Computed values

At the r²SCAN+rVV10 level, monoclinic K8O3Br2 in C2/m shows an electric field gradient V_zz at Br of -1.19 ×10²¹ V/m², a Br quadrupolar asymmetry parameter η_Q of 0.83, a size of the Br NMR quadrupolar coupling C_Q of 8.86 MHz and a highest NQR transition frequency for Br of 4.91 MHz. At the r2SCAN meta-GGA level, a (111)-oriented monoclinic Ca5CuO6 surface in C2/m (Ca2O2 termination above CaCuO2) shows a γ_surf of 0.88 J m-2. According to r²SCAN+rVV10, cubic SrMg (111) deposited on trigonal La2O2S (0001) (remark: this method failed a lab check: work of separation) has a work of separation of 0.78 J m-2. According to HSE06 hybrid DFT, CaBi7V8O32 in P1 has a computed SOC-corrected band gap of 0.98 eV. According to r²SCAN+rVV10, C24H24N2O8 in P-1 has a modulus of elasticity in shear of 4.6 GPa, a Young's modulus E of 12.1 GPa, a transverse contraction ratio of 0.32, a density ρ of 1.51 g/cm^3, a bulk modulus of elasticity of 9.6 GPa and a universal elastic anisotropy (A_U) of 4.2. According to r2SCAN meta-GGA, La5Al2Sn in I4/mcm has a mean atomic volume of 32.0 Å³ per atom. According to HSE06 + spin-orbit coupling, holes in BiAsTe3 in P21/m has an absolute Seebeck coefficient S(T = 300 K) at doping level N = 1e+18 cm⁻³ of 563 μV/K, an absolute Seebeck coefficient S(T = 300 K) at doping level N = 1e+19 cm⁻³ of 367 μV/K, an absolute Seebeck coefficient S(T = 300 K) at doping level N = 1e+20 cm⁻³ of 188 μV/K and an absolute Seebeck coefficient S(T = 300 K) at doping level N = 1e+21 cm⁻³ of 61 μV/K. According to r²SCAN+rVV10, orthorhombic Na6HgTe4 in Imm2 has a convex hull distance ΔE_hull of 29 meV per atom, a cohesive energy of the solid of 2.50 eV per atom, a density ρ of 4.30 g/cm^3 and a SOC-corrected formation energy of -0.901 eV per atom. According to HSE06 hybrid DFT, hexagonal Nd2AuZnSi2 in P-6m2 (at 2 GPa) (remark: doubtful: the run may have ended in a false, metastable or unconverged electronic or spin state) has a mean atomic volume of 22.4 Å³ per atom. According to r²SCAN+SOC, orthorhombic LaZnAl in Imm2 (+2% biaxial strain in the (001) plane) has an electronic density of states near the Fermi level (within about 0.2 eV) of 0.382 states/eV per atom, a strain energy of 6.461 meV per atom and a direction-averaged in-plane stress σ_ip (positive for tension) of 2.241 GPa. According to HSE06 + spin-orbit coupling, pyrargyrite (silver thioantimonite) has a σ/τ (undoped, 900 K) of 0.00085 ×10¹⁸ per Ω m s. At the r2SCAN meta-GGA level, a neutral Fe vacancy defect (Va_{Fe}) in tetragonal V2FePd3 in P4/mmm shows a net moment change per monovacancy (ΔM_vac) of 4.82 μB. According to HSE06 + spin-orbit coupling, holes in Ca3P6O6N8 in P-3 has an absolute Seebeck coefficient S(T = 300 K) at doping level N = 1e+18 cm⁻³ of 607 μV/K, an absolute Seebeck coefficient S(T = 300 K) at doping level N = 1e+19 cm⁻³ of 409 μV/K, an absolute Seebeck coefficient S(T = 300 K) at doping level N = 1e+20 cm⁻³ of 214 μV/K and an absolute Seebeck coefficient S(T = 300 K) at doping level N = 1e+21 cm⁻³ of 51 μV/K. At the r²SCAN with HSE06 band edges level, C on P's site in HgPbP14 in Pnma (site 4c at 0.09 0.25 0.39, in the growth that favours it most) (remark: further charges may be stable) shows an energy of formation for net charge 0 with the electron chemical potential at the VBM of 2.07 eV and an energy of formation for net charge -1 with the electron chemical potential at the VBM of 2.73 eV. According to r2SCAN meta-GGA, orthorhombic Hf6NbIr5 in Cmmm has a bare Drude plasma energy of 4.42 eV, a minimum unscreened ħω_p over polarizations of 4.07 eV, a lowest plasmon energy of 15.75 eV, a solar absorptance of an opaque sample of 41 %, a daylight transmission at 10 nm thickness of 21 % and a spectral extent of optical hyperbolicity of 0.00 eV. At the r²SCAN+U level, monoclinic Sr2InPuO6 in P21/c shows an electric field gradient V_zz at Sr of -4.99 ×10²¹ V/m², a Sr quadrupolar asymmetry parameter η_Q of 0.22, a size of the Sr NMR quadrupolar coupling C_Q of 36.8 MHz, a highest NQR transition frequency for Sr of 6.10 MHz, an electric field gradient V_zz at In of -1.21 ×10²¹ V/m² and an In quadrupolar asymmetry parameter η_Q of 0.99.